First-principles data

tetragonal Mg3Zr (P4/mmm)
functional: DFT (PBEsol)
lowest Γ-point phonon frequency excluding acoustic modes (imaginary reported as negative): 137.0 cm-1
linear CTE α_avg (300 K): 14.57 10⁻⁶/K
Grüneisen constant γ at room temperature: 1.262
molar heat capacity at constant pressure and 300 K: 96.44 J/(mol K)
third-law entropy at 298.15 K: 123.28 J/(mol K)

Ba6PtAg3 (P21/c)
functional: r2SCAN meta-GGA
energy above the convex hull: 50 meV per atom
cohesive energy: 2.99 eV atom⁻¹
N(EF): 0.66 per eV per atom
Sommerfeld constant without mass enhancement: 15.7 mJ/(mol K²)
D_calc: 5.23 g cm⁻³
formation enthalpy with spin-orbit coupling: -0.327 eV atom⁻¹